RPBE predicts that GaNdZn (0001) [P63mc] has an adsorption energy of whole N2 in RPBE of -1.73 eV.